First-principles data

La2RuCu (Fm-3m) by DFT (PBEsol) → volume of the conventional unit cell (Z = 4) 353.1 Å³
CaSiTeO6 (P312) by DFT (r2SCAN) → volume of the conventional unit cell 106.5 Å³, number of atoms in the cell 9, volume per atom 11.83 Å³
GeC (R3m) by GFN1-xTB (tight binding) → volume of the conventional unit cell (hexagonal axes) 521.7 Å³, number of formula units Z 21
Au7Co (Fm-3m) by optB86b-vdW (remark: not the ground state) → volume of the conventional unit cell 540.3 Å³, number of formula units Z 4, volume per atom 16.89 Å³
Sc5As3Te2 (R-3m) by DFT (r2SCAN) → volume of the conventional unit cell (hexagonal axes) 670.5 Å³, number of formula units Z 3
W2FeNiB2 (Pmn2_1) by DFT (r2SCAN) → volume of the conventional unit cell 123.7 Å³, number of formula units Z 2
LiNiPO4 (Pnma) by BEEF-vdW → volume of the conventional unit cell 285.6 Å³, number of formula units Z 4
PbMnZrO5 (R3) by r2SCAN+U+rVV10 → volume of the conventional unit cell (hexagonal axes) 1172 Å³, number of formula units Z 12